Ti5Cu3 in P-4m2 by PET-OMat-S (machine-learned potential) -> volume of the unit cell (Z = 1) 119.0 Å³, volume per atom 14.87 Å³